Task: estimate the r2SCAN meta-GGA result for cubic Co1 Hf1 Ni1 Sc1 [F-43m, cubic].
Answer: bulk elastic modulus 127 GPa